Calculated properties

formula; symmetry; system; method; remark; result
C10H6As4S4; Fmmm; -; r²SCAN+D3(BJ); doubtful; theoretical smallest direct gap 0.379 eV
Na2CdThTe4; P2/m, no. 10; -; MS0; -; theoretical smallest direct gap 1.286 eV
AlTe; R3m, no. 160; -; PBEsol+D3(BJ); -; theoretical smallest direct gap 1.658 eV
YInV2O8; I-4m2, no. 119; -; hybrid DFT (HSE06); -; "theoretical smallest direct gap 4.241 eV; hole mass (harmonic mean over directions) 3.866 m_e"
ilmenite-type ZnSiO3; -; -; DD-r²SCANH; -; theoretical smallest direct gap 7.458 eV
NaSr2LaSe4; P2/m; -1.5% biaxial strain in the (001) plane; hybrid DFT (HSE06); -; theoretical smallest direct gap 2.201 eV
K2CaCdP2; P-4m2; -; hybrid DFT (HSE06); -; theoretical smallest direct gap 1.767 eV
rhombohedral S; R-3, no. 148; +1.5% (0001) biaxial strain; HSE06+D3; -; "theoretical smallest direct gap 3.479 eV; energy relative to the unstrained cell 0.411 meV/atom; mean in-plane stress, positive in tension 0.220 GPa"